Calculated properties

According to r2SCAN meta-GGA, GaAl$_{6}$As$_{5}$Bi$_{2}$ [#160] has a volume of the conventional unit cell (hexagonal axes, Z = 3) of 1064 Å³.
According to r2SCAN+D3(BJ), C6H12S2 [P-1] has a volume of the unit cell (Z = 2) of 396.2 Å³ and a volume per atom of 9.904 Å³.
According to HSE06 hybrid DFT, Ru$_{2}$NbTi [#63] has a volume of the unit cell (Z = 4) of 238.2 Å³ and a volume per atom of 14.89 Å³.
At the DFT (PBEsol) level, Sn$_{2}$ZrHf$_{3}$ [#115] shows a cell volume (6 atoms) of 130.9 Å³.
At the DFT (PBEsol) level, CsH2I [Pmmn] shows a unit-cell volume of 237.7 Å³ and a number of formula units Z of 2.
At the r2SCAN meta-GGA level, Pd$_{2}$YbSi$_{2}$ [#139] shows a volume of the conventional unit cell of 169.7 Å³ and a number of formula units Z of 2.
According to r2SCAN meta-GGA, Be$_{2}$CuBS$_{4}$ [#121] has a volume of the unit cell of 228.2 Å³ and a number of atoms in the cell of 16.
At the r2SCAN meta-GGA level, zinc monoselenide [#225] shows a unit cell volume of 150.2 Å³, a number of atoms in the cell of 8 and a volume per atom of 18.78 Å³.
According to r2SCAN meta-GGA, AuPd$_{7}$ [#225] has a unit cell volume (Z = 4) of 487.6 Å³.
At the DFT (PBEsol) level, TiWTa [#38] shows a conventional cell volume (12 atoms) of 196.9 Å³.
According to r2SCAN meta-GGA, Ga$_{6}$SbAs$_{5}$ [#157] has a volume of the conventional unit cell of 284.3 Å³, a number of atoms in the cell of 12 and a volume per atom of 23.69 Å³.
At the r2SCAN meta-GGA level, In$_{2}$MgSiP$_{4}$ [#121] shows a conventional cell volume of 371.7 Å³ and a number of atoms in the cell of 16.
According to DFT (PBEsol), Nb6RhAu [Pm-3] has a cell volume (8 atoms) of 135.9 Å³.
At the PET-OMat-S (machine-learned potential) level, Al$_{6}$MoTi [#2] shows a unit cell volume (8 atoms) of 123.3 Å³.
At the MACE-MPA-0 (machine-learned potential) level, Ni$_{2}$LaSi$_{2}$ [#139] shows a unit-cell volume of 165.1 Å³ and a number of atoms in the cell of 10.
According to DFT-LDA, RuTiWV [#216] has a conventional cell volume (16 atoms) of 221.8 Å³.